MgZrPt2Sb2 (No. 122), mobile holes (h⁺) / HSE06 with spin–orbit coupling / highest power factor over relaxation time (300 K): 4.3 ×10¹⁰ W/(m K² s) / highest power factor over relaxation time (600 K): 14 ×10¹⁰ W/(m K² s) / highest power factor over relaxation time (900 K): 28 ×10¹⁰ W/(m K² s)
HgAsP (Pna21), temperature: 600, bands: hse06, carriers: holes, doping: 19 / AMSET without the carriers' screening of phonons (r2SCAN's bands fitted to HSE06's, with spin-orbit coupling) / Seebeck coefficient with 10¹⁹ holes per cm³ at 600 K by AMSET: 408 μV/K / peak power factor with holes at 600 K by AMSET: 26.1 μW/(cm K²) / peak power factor with holes at 600 K by AMSET along the best axis: 35.6 μW/(cm K²) / ratio of the best axis's peak power factor with holes at 600 K by AMSET to the worst axis's at that doping: 1.7
YbZrSi2O7 (No. 5) / r²SCAN / mean Bader basin volume (Yb): 14.8 Å³ / mean Bader basin volume (Zr): 10.7 Å³ / mean Bader basin volume (Si): 2.8 Å³ / mean Bader basin volume (O): 15.2 Å³
CsNa2PuCl6 (R3) / r2SCAN+rVV10 / distance to the next valence band of its spin: 0.16 eV / distance to the valence top of the other spin: 2.29 eV
Zr5Zn3In (P63/mcm) / r²SCAN / nearest neighbours (Zr–Zn): 2.73 Å / nearest neighbours (In–In): 2.93 Å / nearest neighbours (Zr–Zr): 2.93 Å
C14H9BrN2O2 (No. 4) / HSE06 / calculated least direct gap: 3.87 eV / calculated band gap with spin-orbit coupling: 3.81 eV
SrMgIn2Al (No. 119), neutral aluminum vacancy (V_Al), supercell of 25 atoms / PBEsol / density of states within about 0.4 eV of the Fermi level: 0.405 states/eV per atom
CuGa2TaN4 (No. 31) / DD-r2SCANH with spin-orbit coupling / excess of the least direct gap over the band gap by DD-r2SCANH: 0.46 eV
Ti2ZnSb3 (No. 115) / r²SCAN / energy of formation: -0.37 eV per atom
Ca2PtSnO6 (No. 14), hydrogen in an interstitial position (H_i) / r2SCAN with HSE06 band edges / zero phonon line (hole capture at charge 0): 2.01 eV / relaxation energy (hole capture at charge 0): 0.85 eV / mean phonon energy (hole capture at charge 0): 62 meV / lower bound on the Huang Rhys factor (hole capture at charge 0): 13.7 / classical barrier to nonradiative capture (hole capture at charge 0): 0.39 eV / emission peak if radiative (hole capture at charge 0): 1.16 eV
Hg3SSe2 (No. 156), under 4 GPa pressure / HISS / volume: 26.1 Å³ per atom
AlBiS (No. 36), -2% (001) biaxial strain / PBEsol (remark: doubtful) / energy relative to the unstrained cell: 6.507 meV/atom